[DFT (r2SCAN)] AlN, Y_Al-V_N: binding energy of the complex (positive if bound) for (Y_Al–V_N)⁺³ formed from Y_Al⁰ + V_N⁺³ = 1.27 eV, binding energy of the complex (positive if bound) for (Y_Al–V_N)⁺² formed from Y_Al⁰ + V_N⁺² = 1.21 eV, binding energy of the complex (positive if bound) for (Y_Al–V_N)⁺¹ formed from Y_Al⁰ + V_N⁺¹ = 0.88 eV, binding energy of the complex (positive if bound) for (Y_Al–V_N)⁰ formed from Y_Al⁰ + V_N⁰ = 1.34 eV, binding energy of the complex (positive if bound) for (Y_Al–V_N)⁻¹ formed from Y_Al⁰ + V_N⁻¹ = 1.86 eV, binding energy of the complex (positive if bound) for (Y_Al–V_N)⁻² formed from Y_Al⁰ + V_N⁻² = 1.87 eV
[DFT (r2SCAN)] LaScPt2 [R-3m]: elastic shear modulus = 32.1 GPa, E-modulus = 86.4 GPa, Poisson's ratio = 0.35, mass per unit volume = 10.6 g/cm3, bulk modulus −V(∂P/∂V) = 90.5 GPa, A_U = 0.50
[r2SCAN+U+rVV10] Cs₃KCr₂Br₉ [P3̄m1, no. 164]: Cr atomic magnetic moment μ(Cr) = 3.26 Bohr magnetons
[hybrid DFT (HSE06)] Ca₂PdO₄ [Pbam, no. 55], F_O, 4h site at (0.13, 0.8, 0.5) (remark: further charges may be stable): (+1/0) level relative to the valence band maximum = 1.70 eV, (+1/0) level's depth below the conduction band minimum = 0.74 eV
[DFT (r2SCAN)] Nb4Rh3Ir [Pmmm]: bare Drude plasma energy = 7.08 eV, smallest eigenvalue of the unscreened plasma frequency tensor = 6.38 eV, lowest plasmon energy = 10.10 eV, opaque-surface solar absorptance α_sol = 34 %, visible light transmittance of a 10 nm film = 12 %, hyperbolic bandwidth = 0.00 eV
[DFT (r2SCAN)] Hf2Pt9Sb [P4/mmm]: cell length a = 4.014 Å, cell length c = 12.14 Å
[r2SCAN+rVV10] CeY₂I₆ [C2/m, no. 12]: E_hull = 39 meV/atom, cohesive energy E_c = 3.89 eV/atom, mass per unit volume = 5.30 g/cm3, ΔH_f (incl. SOC) = -1.448 eV/atom
[DFT (r2SCAN)] Nb2C [Pnma], (201) surface: work function φ = 3.84 eV
[DFT (r2SCAN)] CaNb₃O₆ [Immm, no. 71]: elastic shear modulus = 95 GPa, E-modulus = 244 GPa
[r2SCAN shifted to the HSE06 gap] AgScSnSeS₂ [Cmcm, no. 63]: calculated E_onset − E_g = 0.76 eV, optical absorption edge at 10 μm⁻¹ (direct transitions only) = 2.17 eV, α at 589 nm (direct transitions only) = 2.5 per μm, limiting efficiency of a 0.5-micrometre-thick solar cell based on the direct absorption spectrum = 11.6 %
[DFT (r2SCAN)] YZnAsS [R3̄m, no. 166]: basal-plane hole effective mass = 0.57 m_e, c-axis hole effective mass = 0.37 m_e
[r2SCAN+SOC] PtNiAgAl₃ [P3m1, no. 156], neutral V_Pt, pure-element reservoirs, 24-atom supercell (remark: doubtful: it includes the strain energy of another functional's geometry): ΔE_f = 1.21 eV